First-principles data

HISS gives Ni8As2P in C2/m (-0.8% biaxial strain in the (001) plane) a density of states within about 0.4 eV of the Fermi energy of 0.289 states/eV per atom.
HSE06 predicts that a nitrogen-on-gallium antisite defect in chalcopyrite GaAlN₂ has an ε(2+/+) − E_v of 1.10 eV, an E_c − ε(2+/+) of 3.14 eV, an ε(+/0) − E_v of 2.08 eV, an E_c − ε(+/0) of 2.15 eV, an ε(0/-) − E_v of 2.55 eV and an E_c − ε(0/-) of 1.68 eV.